Task: estimate the r2SCAN+rVV10 result for an Y(0001) coating on polar orthorhombic hafnia-type HfO2(210).
Answer: metal–substrate distance 1.64 Å

Q: What does r2SCAN+rVV10 give for a Rh(001) coating on diamond-type C(110)?
A: The metal–substrate distance is 1.84 Å.

Q: What does r2SCAN+rVV10 give for an In(101) coating on TiC(110)?
A: The metal–substrate distance is 2.02 Å.

Q: What does r2SCAN+rVV10 give for an Au(111) coating on β-gallia-type Ga2O3(010)?
A: The metal–substrate distance is 2.21 Å.

Q: What does r2SCAN+rVV10 give for an Au(111) coating on CaTiO3(001)?
A: The metal–substrate distance is 2.29 Å.

Q: What does r2SCAN+rVV10 give for an Ag(001) coating on Mo2C(101)?
A: The metal–substrate distance is 1.90 Å.

Task: estimate the r2SCAN+rVV10 result for Pd(001) on TaN-ended TaN(10−11) (tungsten carbide structure).
Answer: metal–substrate distance 2.03 Å

Task: estimate the r2SCAN+rVV10 result for an Au(111) coating on LaGaO3(120).
Answer: metal–substrate distance 2.08 Å

Task: estimate the r2SCAN+rVV10 result for a Cu(111) coating on tetragonal zirconia-type HfO2(101).
Answer: metal–substrate distance 2.00 Å

Task: estimate the r2SCAN+rVV10 result for a Be(0001) coating on BP(110).
Answer: metal–substrate distance 1.74 Å

Task: estimate the r2SCAN+rVV10 result for CoAl(110) on Pt2Si(112) (ThH2 structure).
Answer: metal–substrate distance 1.97 Å

Q: What does r2SCAN+rVV10 give for a Ta(110) coating on Li-terminated LiAlO2(101)?
A: The metal–substrate distance is 1.95 Å.